Compound, Space group, Theory, Remark, Magnetic moment [μB per formula unit]
CoPtCu2, Cmmm, LDA, another spin order may be lower, 2.00